DFT results

We ran r2SCAN+rVV10 on C10H10Cl6N2Os in #72 and found that its EFG tensor eigenvalue Vzz for N is 1.49 ×10²¹ V/m², its magnitude of e²qQ/h at the N site is 0.737 MHz and its highest N NQR frequency is 0.610 MHz.
When Y4Se7S in #1 is calculated with DFT (r2SCAN), the EFG tensor eigenvalue Vzz for S is -3.25 ×10²¹ V/m², the S quadrupolar asymmetry parameter ηQ is 0.42, the magnitude of e²qQ/h at the S site is 5.45 MHz and the highest S NQR frequency is 2.80 MHz.
When Fr3RhH6 in #225 is calculated with DFT (r2SCAN), the EFG tensor eigenvalue Vzz for Rh is 0.00 ×10²¹ V/m², the EFG tensor eigenvalue Vzz for H is 1.10 ×10²¹ V/m², the H quadrupolar asymmetry parameter ηQ is 0.00, the magnitude of e²qQ/h at the H site is 0.076 MHz and the highest H NQR frequency is 0.057 MHz.
When Ac2Au4ZnSi3 in #115 is calculated with DFT (r2SCAN), the EFG tensor eigenvalue Vzz for Ac is 9.88 ×10²¹ V/m², the Ac quadrupolar asymmetry parameter ηQ is 0.83, the EFG tensor eigenvalue Vzz for Zn is -2.40 ×10²¹ V/m², the Zn quadrupolar asymmetry parameter ηQ is 0.00, the magnitude of e²qQ/h at the Zn site is 7.09 MHz and the highest Zn NQR frequency is 2.13 MHz.
We ran r2SCAN+rVV10 on K2Dy2NpSe6 in #12 and found that its EFG tensor eigenvalue Vzz for K is -1.29 ×10²¹ V/m², its K quadrupolar asymmetry parameter ηQ is 0.05, its magnitude of e²qQ/h at the K site is 1.88 MHz and its highest K NQR frequency is 0.941 MHz.
We ran DFT (r2SCAN) on MgZnGeO4 in #91 and found that its EFG tensor eigenvalue Vzz for Mg is 1.02 ×10²¹ V/m², its Mg quadrupolar asymmetry parameter ηQ is 0.05, its magnitude of e²qQ/h at the Mg site is 4.92 MHz, its highest Mg NQR frequency is 1.48 MHz, its EFG tensor eigenvalue Vzz for Zn is 3.09 ×10²¹ V/m² and its Zn quadrupolar asymmetry parameter ηQ is 0.04.
We ran r2SCAN+rVV10 on MnTa2Se6 in #12 and found that its EFG tensor eigenvalue Vzz for Mn is 2.38 ×10²¹ V/m², its Mn quadrupolar asymmetry parameter ηQ is 0.07, its magnitude of e²qQ/h at the Mn site is 19.0 MHz, its highest Mn NQR frequency is 5.69 MHz, its EFG tensor eigenvalue Vzz for Ta is -11.9 ×10²¹ V/m² and its Ta quadrupolar asymmetry parameter ηQ is 0.95.
We ran r2SCAN+U+rVV10 on CsFeBr4 in #62 and found that its EFG tensor eigenvalue Vzz for Cs is -3.30 ×10²¹ V/m², its Cs quadrupolar asymmetry parameter ηQ is 0.11, its magnitude of e²qQ/h at the Cs site is 0.274 MHz, its highest Cs NQR frequency is 0.059 MHz, its EFG tensor eigenvalue Vzz for Fe is -1.05 ×10²¹ V/m² and its Fe quadrupolar asymmetry parameter ηQ is 0.40.
When boralsilite (Al16Si2B6O37) is calculated with DFT (r2SCAN), the EFG tensor eigenvalue Vzz for Si is -0.81 ×10²¹ V/m² and the Si quadrupolar asymmetry parameter ηQ is 0.74.
When MnScAlS4 in #74 is calculated with DFT (r2SCAN), the EFG tensor eigenvalue Vzz for Mn is 1.78 ×10²¹ V/m², the Mn quadrupolar asymmetry parameter ηQ is 0.53, the magnitude of e²qQ/h at the Mn site is 14.2 MHz, the highest Mn NQR frequency is 4.06 MHz, the EFG tensor eigenvalue Vzz for Sc is 1.44 ×10²¹ V/m² and the Sc quadrupolar asymmetry parameter ηQ is 0.46.
We ran DFT (r2SCAN) on MgRh2P in #63 and found that its EFG tensor eigenvalue Vzz for Mg is -1.17 ×10²¹ V/m², its Mg quadrupolar asymmetry parameter ηQ is 0.89, its magnitude of e²qQ/h at the Mg site is 5.62 MHz, its highest Mg NQR frequency is 1.51 MHz, its EFG tensor eigenvalue Vzz for Rh is -5.62 ×10²¹ V/m² and its Rh quadrupolar asymmetry parameter ηQ is 0.44.
When Ta5NbSn2 in #115 is calculated with DFT (r2SCAN), the EFG tensor eigenvalue Vzz for Nb is 4.11 ×10²¹ V/m², the Nb quadrupolar asymmetry parameter ηQ is 0.00, the magnitude of e²qQ/h at the Nb site is 31.8 MHz, the highest Nb NQR frequency is 5.30 MHz, the EFG tensor eigenvalue Vzz for Sn is -1.04 ×10²¹ V/m² and the Sn quadrupolar asymmetry parameter ηQ is 0.09.
When Ti4TaZn5 in #123 is calculated with DFT (r2SCAN), the EFG tensor eigenvalue Vzz for Ta is 20.3 ×10²¹ V/m², the Ta quadrupolar asymmetry parameter ηQ is 0.00, the magnitude of e²qQ/h at the Ta site is 1553 MHz and the highest Ta NQR frequency is 333 MHz.
We ran r2SCAN+rVV10 on Sr3AsP in #14 and found that its EFG tensor eigenvalue Vzz for As is -2.60 ×10²¹ V/m², its As quadrupolar asymmetry parameter ηQ is 0.53, its magnitude of e²qQ/h at the As site is 19.6 MHz, its highest As NQR frequency is 10.2 MHz, its EFG tensor eigenvalue Vzz for P is 2.34 ×10²¹ V/m² and its P quadrupolar asymmetry parameter ηQ is 0.63.
When Mg2FeRuP2 in #72 is calculated with DFT (r2SCAN), the EFG tensor eigenvalue Vzz for Mg is -1.76 ×10²¹ V/m², the Mg quadrupolar asymmetry parameter ηQ is 0.09, the magnitude of e²qQ/h at the Mg site is 8.46 MHz, the highest Mg NQR frequency is 2.53 MHz, the EFG tensor eigenvalue Vzz for Fe is -1.45 ×10²¹ V/m² and the Fe quadrupolar asymmetry parameter ηQ is 0.48.
We ran DFT (r2SCAN) on Y12Cu6Sn in #204 and found that its EFG tensor eigenvalue Vzz for Sn is 0.00 ×10²¹ V/m².
We ran r2SCAN+rVV10 on Ba5Bi3O in I4/mcm and found that its EFG tensor eigenvalue Vzz for O is -0.37 ×10²¹ V/m², its O quadrupolar asymmetry parameter ηQ is 0.06, its magnitude of e²qQ/h at the O site is 0.229 MHz and its highest O NQR frequency is 0.069 MHz.
We ran r2SCAN+rVV10 on Cs6WCl12 in #148 and found that its EFG tensor eigenvalue Vzz for Cs is -6.30 ×10²¹ V/m², its Cs quadrupolar asymmetry parameter ηQ is 0.19, its magnitude of e²qQ/h at the Cs site is 0.522 MHz, its highest Cs NQR frequency is 0.112 MHz, its EFG tensor eigenvalue Vzz for W is 0.049 ×10²¹ V/m² and its W quadrupolar asymmetry parameter ηQ is 0.00.
We ran r2SCAN+U+rVV10 on TlV2Cl6 in #12 and found that its EFG tensor eigenvalue Vzz for Tl is -6.26 ×10²¹ V/m², its Tl quadrupolar asymmetry parameter ηQ is 0.19, its EFG tensor eigenvalue Vzz for V is 3.31 ×10²¹ V/m², its V quadrupolar asymmetry parameter ηQ is 0.06, its magnitude of e²qQ/h at the V site is 4.16 MHz and its highest V NQR frequency is 0.892 MHz.
When Rb2LiTaSe4 in #70 is calculated with r2SCAN+rVV10, the EFG tensor eigenvalue Vzz for Se is 2.07 ×10²¹ V/m² and the Se quadrupolar asymmetry parameter ηQ is 0.45.
We ran DFT (r2SCAN) on Ca2AgZnN in #11 and found that its EFG tensor eigenvalue Vzz for N is 3.25 ×10²¹ V/m², its N quadrupolar asymmetry parameter ηQ is 0.46, its magnitude of e²qQ/h at the N site is 1.61 MHz and its highest N NQR frequency is 1.39 MHz.
When EuPdAl4Si2 in #123 is calculated with DFT (r2SCAN), the EFG tensor eigenvalue Vzz for Si is 0.74 ×10²¹ V/m² and the Si quadrupolar asymmetry parameter ηQ is 0.00.
We ran DFT (r2SCAN) on Pd2BiSb in #187 and found that its EFG tensor eigenvalue Vzz for Pd is -5.06 ×10²¹ V/m², its Pd quadrupolar asymmetry parameter ηQ is 0.00, its magnitude of e²qQ/h at the Pd site is 80.8 MHz, its highest Pd NQR frequency is 24.2 MHz, its EFG tensor eigenvalue Vzz for Bi is 13.1 ×10²¹ V/m² and its Bi quadrupolar asymmetry parameter ηQ is 0.00.
When K2CaCu2Cl6 in #12 is calculated with r2SCAN+rVV10, the EFG tensor eigenvalue Vzz for K is -0.72 ×10²¹ V/m², the K quadrupolar asymmetry parameter ηQ is 0.39, the magnitude of e²qQ/h at the K site is 1.05 MHz, the highest K NQR frequency is 0.536 MHz, the EFG tensor eigenvalue Vzz for Ca is -1.02 ×10²¹ V/m² and the Ca quadrupolar asymmetry parameter ηQ is 0.56.